At the HSE06 with spin–orbit coupling level, electrons in keatite (SiO2) [P43212] shows a thermopower at room temperature for a doping level of 1e+18 cm⁻³ of -410 μV/K, a thermopower at room temperature for a doping level of 1e+19 cm⁻³ of -218 μV/K and a thermopower at room temperature for a doping level of 1e+20 cm⁻³ of -70 μV/K.
According to r²SCAN, Ni₃LiSi [Cmcm, #63] has a width of the energy range where the principal components of Re ε differ in sign of 0.00 eV and an average interband ε₂ between 800 and 2500 nm of 30.
At the r²SCAN level, InAl2Ga3N6 [P1] shows a heat of formation of -0.87 eV atom⁻¹.
According to r²SCAN, FeKS₂ [Pbca, #61] has a maximum on-site magnetic moment of 3.38 Bohr magnetons, a μ_0M of 0.00 T and an energy change from FM to the most stable non-FM ordering of -539 meV per magnetic atom. In experiments on FeKS2 (phase not stated), the ordered moment is 2.43 μB (single crystal, for Fe, 4.2 K, neutron diffraction).
According to r²SCAN+rVV10 with HSE06 band edges, the Pt₂Si(100)/CrN(100) interface (remark: this method failed a lab check: a barrier's change between two metals on one substrate) has an n-type Schottky barrier of 0.69 eV and a p-type Schottky barrier of 0.92 eV.
According to HSE06 with spin–orbit coupling, FeRuP4 [P2/m] has an intrinsic Seebeck coefficient along the direction of highest electrical conductivity at 600 K of 727 μV/K, an intrinsic Seebeck coefficient along the direction of highest electrical conductivity at 900 K of 590 μV/K, a 600 K undoped thermopower along the axis of second-highest σ of 85 μV/K, a 900 K undoped thermopower along the axis of second-highest σ of -122 μV/K, a S (undoped, third-best conducting axis, 600 K) of 42 μV/K and a S (undoped, third-best conducting axis, 900 K) of -84 μV/K.
At the r²SCAN shifted to the HSE06 gap level, Cu₃BaF₉ [Amm2, #38] shows a computed onset–gap separation (E_onset − E_gap) of 0.09 eV, an E_onset (direct absorption, α = 10/μm) of 1.19 eV, an α_direct at λ = 589 nm of 1.5 per μm and an ideal solar cell efficiency for a 0.5 μm thick absorber with direct absorption only of 29.6 %.
At the Slack's formula on r²SCAN+U's elastic constants level, VPt₂O₆ [C2/m, #12] shows a κ_lat at room temperature from Slack's equation of 1.3 W m⁻¹ K⁻¹.
According to r²SCAN+rVV10 with HSE06 band edges, Pnma BaCeO3(010) on I-4 ZnAl2Te4(100) has a valence-band offset (BaCeO₃ minus ZnAl₂Te₄) of 1.24 eV and a conduction-band offset (BaCeO₃ minus ZnAl₂Te₄) of 2.94 eV.
At the r²SCAN level, glassy Mo₀.₅₈Cu₀.₂₃Zr₀.₁₉ (remark: a learned potential made the glass) shows a volumetric mass density of 8.90 g/cm3.
According to HSE, C8H24F6N7NiP [P-1] has a computed band-gap energy of 4.75 eV.
According to r²SCAN+rVV10, C₁₄H₁₄O₃P₂S [P1̄, #2] has a m* of holes at 10° from the a-axis of 7.0 m_e and an effective mass of holes at 18° to the b-axis of 13 m_e.
At the r²SCAN level, MgLu₂Ge₂ [P4/mbm, #127] shows a Lu 5d PDOS per atom integrated over occupied states of 2.4, a mean energy of the filled lutetium 5d states measured from the Fermi level of -2.52 eV, a Lu 4f PDOS per atom integrated over occupied states of 14, a mean energy of the filled lutetium 4f states measured from the Fermi level of -5.14 eV, a Ge 4s PDOS per atom integrated over occupied states of 1.3 and a mean energy of the filled germanium 4s states measured from the Fermi level of -9.09 eV.
At the r²SCAN with HSE06's shift level, Nb₀.₅₉Ti₀.₁₈Ba₀.₁₃Si₀.₁O₂.₁₆₅ glass (remark: a learned potential made the glass) shows a computed Tauc optical gap of 4.242 eV and a n (λ = 633 nm) of 2.098.
At the r²SCAN+rVV10 level, Si₀.₁As₀.₁₅Te₀.₇₅ glass (remark: a learned potential made the glass) shows a volumetric mass density of 5.20 g/cm3.
According to GGA-PBEsol, SnMgCu₂SSe₃ [Cm, #8] (same cell size and shape as Cu₂CdSnSSe₃) has a lowest zone-centre optic mode frequency (negative when imaginary) of 57.82 cm^-1.
At the HSE level, Ir₅Ag₃S₉ [C2/m, #12] shows a computed band-gap energy of 0.61 eV.
According to r²SCAN+rVV10, PbLi₂GeBr₆ [R3, #146] has a computed band-gap energy of 3.20 eV.
At the GGA-PBEsol level, a Pt₇Rh₂(101̄0) slab [P3̄1m, #162] (film thickness 16.5 Å) shows a surface energy γ of 2.44 J/m2.
According to r²SCAN+rVV10, a MgScPS(101) slab [Pnma, #62] has a surface energy γ of 0.91 J/m2.
At the r²SCAN level, YPdSi3 [P2/m] shows a (ρλ)_max (worst transport axis) of 53.2 ×10⁻¹⁶ Ω m².
At the isotropic Eliashberg theory in r²SCAN level, Al₂Zn₂Nd [I4/mmm, #139] shows an isotropic Eliashberg T_c of 0.0 K.
According to r²SCAN+rVV10 with HSE06 band edges, a ScOBr/arsenene heterobilayer (remark: this method failed a lab check: barrier for holes) has a valence-band offset (arsenene minus ScOBr) of 2.44 eV.
According to r²SCAN+rVV10, Cs3P2 [C2/c] has an average Cs Bader charge of 0.68 e and an average P Bader charge of -1.02 e.
According to r²SCAN, Au₅Ca₂Si₂ [P4/mmm, #123] has a heat of formation of -0.54 eV atom⁻¹.
At the r²SCAN level, AlAu₅Pd₂ [Pbam, #55] shows an average Bader volume per Pd atom of 17.1 Å^3, an average Bader volume per Au atom of 18.1 Å^3 and an average Bader volume per Al atom of 7.0 Å^3.
At the r²SCAN+U level, Cs2AgCu2BeF10 [Cm] shows a heat of formation of -2.41 eV atom⁻¹.
According to GGA-PBEsol, O substituting for N in NiCoCa₂N₂ [P4₂/mnm, #136] (1-in-8 replacement) has a density of states N(E) averaged over approximately E_F ± 0.4 eV of 0.489 states/eV per atom, a DOS spin polarization near E_F of -0.90 %, a net μ_spin per cell of 3.404 Bohr magnetons and a largest atomic spin magnetic moment of 1.102 Bohr magnetons.
At the r²SCAN level, IrMgSrGe₂ [I4̄m2, #119] shows a DOS at E_F with SOC of 0.66 per eV per atom.
According to r²SCAN, C on Si's site next to interstitial Cu in diamond cubic Si [Fd-3m] (remark: C_Si–Cu_i(0) is lower with its parts further apart; the host may rearrange around C_Si–Cu_i(-1)) has a metastable transition level ε(0/1-) measured from the VBM of 0.80 eV.
At the r²SCAN+U level, PtNiO₄ [Cmmm, #65] (temperature: 300 K) shows a median heat-carrier speed in the most thermally conductive direction of 3.1 km/s and a κ-weighted median phonon lifetime for transport along the most conductive direction of 18 ps.
At the r²SCAN+rVV10 level, HgAgNaBr₄ [Imma, #74] shows a V_zz(Na) of 0.136 ×10²¹ V/m², an asymmetry parameter η of the Na EFG tensor of 0.43, an abs(C_Q) for Na of 0.342 MHz, a highest nuclear quadrupole resonance frequency of sodium of 0.176 MHz, a V_zz(Ag) of 2.63 ×10²¹ V/m² and an asymmetry parameter η of the Ag EFG tensor of 0.55.